Within DFT-PBE, Au2Th in P6/mmm, #191 is found to have a cell volume of 68.94 Å³ and a number of formula units Z of 1.

Within MACE-MPA-0 (machine-learned potential), InAcOTe2 in P4/nmm, #129 is found to have a unit-cell volume (Z = 2) of 287.0 Å³ and a volume per atom of 28.70 Å³.

Within DFT-PBE, Zn9Mn3Tb2 in Cmcm, #63 is found to have a unit cell volume (Z = 4) of 949.8 Å³.

Ga2KPS6 in P1, #1 was studied in hybrid DFT (HSE06), where its volume of the conventional unit cell (Z = 1) equals 241.6 Å³.

Al2GaIn5N4P4 in Pm, #6 was studied in DFT-PBEsol, where its cell volume equals 292.0 Å³ and its number of formula units Z equals 1.

Within DFT (r2SCAN), AlZn2NaS4 in I-42m, #121 is found to have a unit-cell volume (16 atoms) of 337.0 Å³.

GaLuO3 in P6_3/mmc, #194 was studied in DFT-PBE, where its unit-cell volume equals 124.9 Å³ and its number of formula units Z equals 2.

Within r2SCAN+U, RbCr2F7 in P2/m is found to have a volume of the unit cell of 154.1 Å³, a number of formula units Z of 1 and a volume per atom of 15.41 Å³.